DFT results

formula & space group & case & method & remark & electron band mass [m_e] & observed \\
\hline
bismuth tribromide (BiBr$_{3}$) & Immm, no. 71 & - & r²SCAN+D4 & - & 0.18 & - \\
β-sodium azide & - & - & DFT-PBEsol & doubtful: a reported test of magnetic order or of stability may not show what is said of it & 1.48 & - \\
Cs$_{2}$CdPbBr$_{3}$Cl$_{3}$ & R3m, no. 160 & 1/1 SL & r²SCAN+rVV10 & doubtful & 0.31 & - \\
LiScS$_{2}$ & R-3m, no. 166 & under 8 GPa pressure & optB88-vdW & - & 0.47 & - \\
antifluorite dilithium telluride & - & - & PBEsol+SOC & - & 0.35 & - \\
Li$_{6}$SbBi & R-3m, no. 166 & (0001) biaxial strain, ε = -0.5% & DFT-PBEsol & - & 0.35 & - \\
wurtzite boron monophosphide & - & under 2 GPa pressure & DFT-PBEsol & - & 0.34 & BP (zincblende, F-43m) at ambient pressure: electron mass 0.67 m_e (300 K) \\
Zn2Al3InSe8 & C2 & - & DFT-PBE & - & 0.17 & - \\
cubic strontium difluoride & - & (110) biaxial strain, ε$_{∥}$ = +1.5%, ε$_{⊥}$ = 0 & DFT-PBEsol & - & 0.51 & - \\
TiSiC$_{2}$ & P3m1, no. 156 & - & DFT-PBE & - & 0.78 & - \\
Al$_{2}$BP$_{3}$ & I-4m2, no. 119 & ε_[100] = -0.5%, uniaxial & DFT (LDA) & - & 0.33 & - \\
SrMg$_{2}$N$_{2}$ & P-3m1, no. 164 & constrained to the CaMg$_{2}$N$_{2}$ lattice & MS2 & - & 0.49 & - \\